DFT results

[RPBE] cubic lithium oxide (Pn-3m, no. 224): unit cell volume (Z = 2) = 78.39 Å³
[r2SCAN+rVV10] monoclinic Cs3Ta14W8Sn2Sb4 (C2/m, no. 12): unit cell volume = 1407 Å³, number of formula units Z = 2
[WC] cubic BaIn3 (Pm-3m, no. 221): unit cell volume (4 atoms) = 120.6 Å³
[r2SCAN] triclinic In3GaS4Te2 (P1, no. 1): cell volume (10 atoms) = 300.3 Å³